{"formula": "TiSiO4", "sg": "I-4", "xc": "rigid-ion Morse (force field)", "lowest ω_opt(Γ) (< 0 if imaginary) [1/cm]": 80.65}